{"formula": "Sc4FeCo3", "sg": "P4/mmm", "xc": "LDA", "magnetic moment per formula unit [μB]": 0.27}